Calculated properties

Task: estimate the r²SCAN+rVV10 result for Sn3Se4 [No. 166].
Answer: formation energy -0.42 eV/atom

Q: What does r²SCAN+rVV10 give for CrSbS3 (chromium antimony trisulfide) [No. 62] (at 300 K)?
A: The single-grain lattice thermal conductivity κ_l (a axis, 100 nm grain) is 1.3 W/mK, the single-grain lattice thermal conductivity κ_l (b axis, 100 nm grain) is 6.4 W/mK and the κ_L along c in a single 100 nm grain is 1.1 W/mK.

Q: What does DFT (r2SCAN) give for MnCoAs [No. 62]?
A: The bulk modulus K is 90 GPa.

Task: estimate the r²SCAN+rVV10 result for Lu6MoSb2 [No. 189].
Answer: plasma frequency 1.11 eV, Fermi velocity v_F (rms) 2.30 ×10⁵ m/s, bulk resistivity × electron mean free path 101 ×10⁻¹⁶ Ω m², minimum plasma energy ħω_p 0.83 eV, largest principal plasma frequency 1.23 eV and resistivity–mean free path product along the best axis 82.8 ×10⁻¹⁶ Ω m²

Task: estimate the DFT (r2SCAN) result for Mg4IrCu [No. 97] (at 7.5 GPa).
Answer: a 6.150 angstrom, unit-cell parameter c 5.235 angstrom, density ρ 5.920 g/cm³, average nearest-neighbor distance 2.624 angstrom, minimum distance from Mg to its nearest neighbors 2.628 angstrom and distance from Mg to its farthest first-shell neighbor 3.364 angstrom

Q: What does r²SCAN+rVV10 give for Hg3PuO2F6 [No. 65]?
A: The electron effective mass for density of states calculations is 7.7 mₑ, the effective density of states at the conduction band edge at 300 K is 5.4e+20 cm⁻³, the ΔE to next CB (same spin) is 0.17 eV, the absolute energy difference between the majority- and minority-spin conduction band edges is 0.03 eV, the hole effective mass is 2.8 mₑ and the valence-band density-of-states effective mass is 3.6 mₑ.

Q: What does r²SCAN+SOC give for BaTe2 [Pnma] (remark: The undoped crystal's own electrons and holes change the coefficient by 10 μV/K or more up to 10¹⁸ per cm³ at 600 K and up to 10¹⁹ at 900 K, and the second set's often at heavier doping and lower temperature too. Those values, of which some even have their sign reversed, hang on the gap, and on giving electrons and holes the same relaxation time. r2SCAN usually makes a gap too narrow. HSE06 gives these bands a gap of 0.76 eV)?
A: The undoped electrical conductivity over relaxation time at 300 K is 5.8e-05 ×10¹⁸ per Ω m s, the undoped electrical conductivity over relaxation time at 600 K is 0.041 ×10¹⁸ per Ω m s and the undoped electrical conductivity over relaxation time at 900 K is 0.41 ×10¹⁸ per Ω m s.

Q: What does r²SCAN with HSE06 band edges give for a native Sn interstitial in La2SnS5 [No. 55] (in the growth that favours it most) (remark: further charges may be stable)?
A: The E_form (E_F at midgap) is 0.76 eV.